DFT results

Q: What does r2SCAN give for rhombohedral Fr2CaZn3F12 (R-3m)?
A: The atomic volume is 16 Å3/atom.

Q: What does r²SCAN+rVV10 give for Sb4Se3 (R-3m)?
A: The absorptance averaged over the solar spectrum in the opaque limit is 44 %, the T_lum (film thickness 10 nm) is 11 %, the hyperbolic spectral bandwidth Δ(ħω) is 0.00 eV and the mean imaginary part of the interband dielectric function from 800 to 2500 nm is 22.

Task: estimate the r2SCAN result for orthorhombic Ba3PtAu (Cmmm).
Answer: free-carrier plasma frequency 1.85 eV, rms band velocity at the Fermi level 2.51 ×10⁵ m/s, figure of merit ρ_0λ 41.0 ×10⁻¹⁶ Ω m², ħω_p,min 1.71 eV, maximum Drude plasma frequency 2.03 eV and electrical resistivity times electron mean free path (ρ·λ) for transport along the best axis 36.2 ×10⁻¹⁶ Ω m²

Task: estimate the r2SCAN result for cubic La6Mg2CoRu (Fm-3m).
Answer: ΔE_f -0.1 eV/atom

Task: estimate the r²SCAN+rVV10 result for orthorhombic Rb2NaLiS2 (Ibam).
Answer: energy above the ground-state hull 11 meV/atom, E_coh per atom 3.10 eV/atom and density ρ 2.91 g/cm³

Task: estimate the r2SCAN result for hexagonal LiMgAlH6 (P63).
Answer: average energy required to remove all H2 0.63 eV per molecule and total mass fraction releasable as H2 9.41 %

Q: What does PET-MAD-S 1.6+D3(BJ) (machine-learned potential) give for monoclinic CsGeFBr2 (P21/m)?
A: The atomic volume is 29 Å3/atom.

Task: estimate the r²SCAN with HSE06 band edges result for a vacancy on the N sublattice in zinc blende GaN.
Answer: number of unpaired electrons per defect of charge +3 0.00, number of unpaired electrons per defect of charge +2 1, number of unpaired electrons per defect of charge +1 0.00 and number of unpaired electrons per defect of charge 0 1

Task: estimate the r2SCAN result for NbGe2 (I4/mmm) (remark: metallic, and in good metals electrons carry most of the heat).
Answer: Wiedemann–Franz estimate of κ_e at room temperature 59 W/(m·K), K/G 1.23, P-wave velocity V_P 6.25 km s⁻¹, v_t 3.91 km s⁻¹, v_m 4.30 km s⁻¹, Debye temp. 506 K and amorphous limit of the lattice thermal conductivity 1.2 W/(m·K)

Task: estimate the r²SCAN+rVV10 result for melt-quenched amorphous 54HfO2·24TiO2·22ZrO2 (remark: a learned potential made the glass).
Answer: electronic dielectric constant 4.82 and static dielectric constant κ 23.0

Q: What does HSE06 give for a defect pair of a C-for-O substitution and a Ge-for-Ga substitution in monoclinic Ga2O3 (remark: C_O–Ge_Ga(+5) may not be converged; the host may rearrange around C_O–Ge_Ga(+5))?
A: The net spin magnetic moment m_s at defect charge +5 is 0 μ_B.

Q: What does r²SCAN+rVV10 give for tetragonal NaSr2BiO (P4/mmm)?
A: The atomic volume is 25 Å3/atom.

Q: What does r2SCAN give for tetragonal Mg5Pt3 (I4/mcm)?
A: The 5d-projected local density of states at the Fermi level per eV per platinum atom is 0.15.

Q: What does r²SCAN+rVV10 give for orthorhombic Ba2CaCl6 (Immm)?
A: The energy above the ground-state hull is 45 meV/atom, the E_coh per atom is 4.53 eV/atom and the density ρ is 3.28 g/cm³.

Task: estimate the AM05 result for rhombohedral CdScAsS (R3m).
Answer: theoretical E_g (direct) 1.712 eV

Task: estimate the r2SCAN result for orthorhombic SrCaPtAg (Amm2).
Answer: Re ε_r at 633 nm wavelength -3.1 and ε_2 at 633 nm 16